{"compound": "SrTaH7", "space_group": "P21/m", "system": "at 3 GPa", "method": "LDA", "calculated E_g^dir [eV]": 1.236}
{"compound": "TaLuO4", "space_group": "C2/m", "method": "revPBE0", "calculated E_g^dir [eV]": 6.805}
{"compound": "Y2In2Se5S", "space_group": "Cm", "method": "vdW-DF3-opt2", "calculated E_g^dir [eV]": 0.428}
{"compound": "K2NiF4-type Ca2SiO4", "system": "+3% (100) biaxial strain", "method": "ωB97X", "calculated E_g^dir [eV]": 12.09}
{"compound": "SnPb2STe2", "space_group": "P-3m1", "method": "PBEsol", "remark": "doubtful: the gap is so narrow that the bands may be crossed or inverted", "calculated E_g^dir [eV]": 0.239}
{"compound": "PdBaO3", "space_group": "P63mc", "method": "GW (G0W0@HSE06)", "calculated E_g^dir [eV]": 4.098}
{"compound": "ZrK2F4Br2", "space_group": "I4/mmm", "method": "PBEsol", "calculated E_g^dir [eV]": 4.540}
{"compound": "TiAl2O5", "space_group": "Pnnm", "system": "lattice fixed to that of Al2SiO5", "method": "HSE06", "calculated E_g^dir [eV]": 5.799}
{"compound": "Ga4HgAs4Se", "space_group": "R3m", "method": "MS-B86bl", "calculated E_g^dir [eV]": 0.257}
{"compound": "BiHgSrNa", "space_group": "F-43m", "system": "-1.5% (001) biaxial strain", "method": "mTASK", "calculated E_g^dir [eV]": 1.437}
{"compound": "AlB3N4", "space_group": "R3m", "system": "(11-20) surface, 5.4 Å film", "method": "HSE12", "calculated E_g^dir [eV]": 4.856}
{"compound": "ordered In0.375Ga0.625As", "space_group": "R3m", "system": "R3m atomic arrangement with 25% mixed pairs", "method": "r2SCAN", "calculated E_g^dir [eV]": 0.184}